Simulation summary

compound	space group	theory	remark	result
Th3S3H3IBr2	Cm	r2SCAN+D3(BJ)	-	volume of the conventional unit cell 575.4 Å³; number of atoms in the cell 24
C₁₄H₁₄MnN₁₀	P1̄	r2SCAN+rVV10	-	conventional cell volume (Z = 2) 758.2 Å³
LaAgRuO₄	P1	r2SCAN+U	-	unit-cell volume (140 atoms) 1925 Å³; volume per atom 13.75 Å³
Zr₂As₃Se	P4mm	DFT (PBE)	-	volume of the unit cell (Z = 1) 118.3 Å³; volume per atom 19.71 Å³
In4WO5	P21/c	DFT (r2SCAN)	-	cell volume V 1324 Å³; number of atoms in the cell 80
FeS₂O₆F₂	C2	r2SCAN+U	-	unit cell volume 297.2 Å³; number of formula units Z 2
VCrSe2	C2/m	DFT (PBE)	-	volume of the conventional unit cell (Z = 2) 144.7 Å³
TlIn₂PuI₆	R3	r2SCAN+U	-	cell volume V (hexagonal axes) 1432 Å³; number of formula units Z 3
CaAgNiP₂	I4̄m2	DFT (PBEsol)	-	unit cell volume 159.5 Å³; number of atoms in the cell 10
Sc₂AgAl₂	P4/mbm	DFT (r2SCAN)	-	unit-cell volume (Z = 2) 196.1 Å³; volume per atom 19.61 Å³
Mg₂Ti₃Pd₁₇Au₆	P4/mmm	DFT (r2SCAN)	-	volume of the conventional unit cell (28 atoms) 433.2 Å³; volume per atom 15.47 Å³
ZnS	R3m	MACE-MPA-0 (machine-learned potential)	-	volume of the unit cell (hexagonal axes) 485.7 Å³; number of atoms in the cell 24; volume per atom 20.24 Å³
Sc₂CdSnO₆	P6̄m2	MACE-MPA-0+D3(BJ) (machine-learned potential)	-	unit cell volume (Z = 1) 133.3 Å³; volume per atom 13.33 Å³
CuInSnS₄	I4̄	optB88-vdW	-	unit cell volume 337.9 Å³; number of formula units Z 2
UGe₂	Cmmm	PET-OMat-S (machine-learned potential)	-	conventional cell volume 243.5 Å³; number of formula units Z 4; volume per atom 20.29 Å³
TiAgAu₂P₅	P2₁/m	r2SCAN+rVV10	-	unit cell volume (72 atoms) 1434 Å³; volume per atom 19.92 Å³
La₃RhIrPtSn₃	P6̄	DFT (r2SCAN)	-	volume of the unit cell 210.1 Å³; number of atoms in the cell 9
In4Ga3AlN8	Pm	DFT (PBE)	-	conventional cell volume 219.2 Å³; number of atoms in the cell 16; volume per atom 13.70 Å³
Sc₆IrAg₅	Cmmm	DFT (r2SCAN)	-	cell volume 463.4 Å³; number of atoms in the cell 24
NbCoCuIn	F4̄3m	DFT (r2SCAN)	-	unit cell volume 234.3 Å³; number of atoms in the cell 16; volume per atom 14.65 Å³
CsRhSe₂	R3m	DFT (PBEsol)	-	unit cell volume (hexagonal axes, 12 atoms) 297.7 Å³
Au	Fm-3m	EAM (force field)	-	conventional cell volume (4 atoms) 67.92 Å³
Zr₃S₅Te	P3m1	rVV10	-	cell volume 219.4 Å³; number of formula units Z 1
Pb₄Sn₄SeTe₇	R3m	MACE-MPA-0 (machine-learned potential)	-	unit cell volume (hexagonal axes, 48 atoms) 1605 Å³; volume per atom 33.43 Å³
MgZr₃N	Cmcm	DFT (r2SCAN)	-	unit cell volume (20 atoms) 373.8 Å³
rock-salt InN	-	optB88-vdW	-	unit-cell volume (Z = 4) 106.2 Å³
Y₃Ni₃Sn	Cmcm	MACE-MPA-0 (machine-learned potential)	-	volume of the conventional unit cell (28 atoms) 570.6 Å³
WMoRu₃Ag₃	Amm2	DFT (LDA)	-	unit cell volume 234.9 Å³; number of atoms in the cell 16
ZnTe	P6₄22	Stillinger-Weber (force field)	doubtful: it relaxed to a cell whose proportions differ from the given one's by over 8%	unit-cell volume (Z = 3) 160.8 Å³; volume per atom 26.80 Å³
Ta₂NbSiC₄	P3m1	hybrid DFT (HSE06)	-	unit-cell volume (8 atoms) 104.2 Å³
CaMnF₅	C2/c	r2SCAN+U	-	cell volume 406.0 Å³; number of atoms in the cell 28
Rb₂Ag₂HgCl₆	R3̄m	r2SCAN+rVV10	-	volume of the unit cell (hexagonal axes) 994.3 Å³; number of atoms in the cell 33; volume per atom 30.13 Å³